Calculated properties

Within r2SCANh, Sn(PO4)(OH) (P-1, triclinic) is found to have a mean atomic volume of 11.5 Å3/atom.

Within r²SCAN, Sr2Ge2S5 (P21/c, monoclinic) is found to have a bulk modulus of 37 GPa.

Within r²SCAN, Mg3PdIn3 (P63/mmc, hexagonal) is found to have a reflectivity at 450 nm of 79 %, a reflectivity at 550 nm of 76 %, a reflectivity at 633 nm of 74 % and a reflectivity at 650 nm of 75 %.

Ba10N5ICl4 (R-3m) was studied in r2SCAN+rVV10, where its energy above the ground-state hull equals 1 meV atom⁻¹, its cohesive energy per atom equals 4.24 eV per atom, its density equals 5.07 g/cc and its formation energy E_f calculated with spin–orbit coupling (SOC) equals -1.591 eV per atom.

Within PBEsol+SOC, NiTaF6 (Fm-3m, cubic) is found to have a mean density of states in a window of roughly ±0.2 eV centred on EF of 1.251 states/eV per atom, a maximum local spin moment of 1.170 μB and a largest single-atom μ_orb (magnitude) of 0.108 μB.

Ce2PaO6 (Immm) was studied in r²SCAN, where its average QTAIM charge of Ce equals 2.31 e, its average QTAIM charge of Pa equals 2.97 e and its average QTAIM charge of O equals -1.27 e.

Tm2CrS4 (Pca21, orthorhombic) was studied in r²SCAN, where its average volume of thulium atoms by Bader partitioning equals 14.3 Å3, its average volume of chromium atoms by Bader partitioning equals 11.8 Å3 and its average volume of sulfur atoms by Bader partitioning equals 25.8 Å3.

Within r²SCAN, a neutral Ba vacancy in BaVS3 (Cc) (Ba-rich) is found to have a defect formation energy (no ionic relaxation) of 6.61 eV and a total magnetic moment change ΔM of -2 μB.

Hf2FeRu (P4/mmm) was studied in r²SCAN, where its absorptive part of the interband relative permittivity at 0.5 eV equals 49, its absorptive part of the interband relative permittivity at 0.75 eV equals 35, its absorptive part of the interband relative permittivity at 1 eV equals 24, its absorptive part of the interband relative permittivity at 1.25 eV equals 25, its absorptive part of the interband relative permittivity at 1.5 eV equals 19 and its absorptive part of the interband relative permittivity at 2 eV equals 19.

Mo2O3F (Cmcm, orthorhombic) was studied in r2SCAN+U, where its Drude plasma energy ħΩ_p equals 1.22 eV, its rms band velocity at the Fermi level equals 2.84 ×10⁵ m/s, its product of electrical resistivity ρ and carrier mean free path λ equals 103 ×10⁻¹⁶ Ω m², its lowest plasma frequency ωp equals 0.62 eV, its largest principal plasma frequency equals 1.77 eV and its resistivity–mean free path product along the best axis equals 57.7 ×10⁻¹⁶ Ω m².

Within r²SCAN, FeP4 (C2/c) is found to have a conduction-band density-of-states effective mass of 1.1 m_e, an effective density of states for electrons at room temperature of 3e+19 cm⁻³, a splitting between the lowest and second-lowest conduction bands of 0.01 eV, an effective mass of holes of 1.3 m_e, a hole DOS effective mass of 2.3 m_e and a valence-band effective DOS at room temperature of 8.9e+19 cm⁻³.

Within r²SCAN, V2MoO8 (Cmm2) (-1.5% uniaxial strain along [100]) is found to have a conduction-band effective mass of 1.12 m_e.

Nd3Te4 (I-43d) was studied in r2SCAN+rVV10, where its absorptive part of the interband relative permittivity at 3 eV equals 11 and its absorptive part of the interband relative permittivity at 5 eV equals 9.2.

Within r²SCAN, ZrAgZn (P63/mmc, hexagonal) is found to have a N_4d(EF) of Zr in states/(eV·Zr atom) of 0.84, a N_4d(EF) of Ag in states/(eV·Ag atom) of 0.056 and a N_3d(EF) of Zn in states/(eV·Zn atom) of 0.010.

Ba2MgZn3Ga4 (P-4m2, tetragonal) was studied in r²SCAN, where its mean atomic volume equals 22.8 Å3/atom.

Within r2SCAN+rVV10 with HSE06 band edges, a N-on-S substitution in LaPS4 (I41/acd, tetragonal) (Wyckoff position 32g (0.07, 0.0, 0.84)) is found to have a no-phonon line energy for electron trapping by the defect in charge state 0 of 2.63 eV, a dFC (electron capture, initial charge state 0) of 0.70 eV, an average phonon energy ⟨ħω⟩ for electron trapping at a defect of charge 0 of 43 meV, a Huang–Rhys factor S (lower bound, electron capture, q = 0) of 16.5, a classical barrier height Eb for radiationless electron capture at defect charge 0 of 1.32 eV and an emission peak energy for radiative electron capture in charge state 0 of 1.93 eV.

orthorhombic Ag3AsS4(110) grown on hexagonal GaN(10-10) was studied in r2SCAN+rVV10, where its separation work equals 0.925 J/m^2, its closest atomic contact across the interface equals 2.15 Å and its interfacial dipole energy equals 0.107 eV.

Within r2SCAN+D3(BJ), Ti2SnPtS8 (P2/m) is found to have a mean atomic volume of 20.2 Å3/atom.

YZrRh (Pnma, orthorhombic) was studied in r²SCAN, where its absorptive part of the interband relative permittivity at 3 eV equals 16 and its absorptive part of the interband relative permittivity at 5 eV equals 9.8.

EuBiW2O9 (Pnma, orthorhombic) was studied in r2SCAN, corrected for spin-orbit coupling, where its heat of formation equals -2.33 eV per atom.

Ba4SbAsO (I4mm, tetragonal) was studied in r2SCAN+rVV10 shifted to the HSE06 gap, where its long-wavelength refractive index equals 2.78, its optical dielectric constant equals 7.71, its n(589 nm) equals 3.26, its long-wavelength refractive-index anisotropy equals 0.024, its 589 nm birefringence equals 0.445 and its absorption threshold for vertical transitions at α = 1 μm⁻¹ equals 1.23 eV.

Within r2SCAN shifted to the HSE06 gap, SrAgF6 (P-1, triclinic) is found to have a long-wavelength refractive index of 2.02, an optical dielectric constant of 4.10, a n(589 nm) of 2.37, a long-wavelength refractive-index anisotropy of 0.319, a 589 nm birefringence of 0.736 and an absorption threshold for vertical transitions at α = 1 μm⁻¹ of 2.19 eV.

Within r2SCAN+U, GaCrO3 (C2/c, monoclinic) is found to have a heat of formation of -2.27 eV per atom.

Within PBEsol+DMFT, WTiNb2O8 (Cm, monoclinic) is found to have a maximum long-time d-shell magnetic moment in the paramagnetic phase of 0.124 μB, a max. instantaneous d moment of 1.431 μB and a ratio of the quasiparticle effective mass to the band mass of 1.075.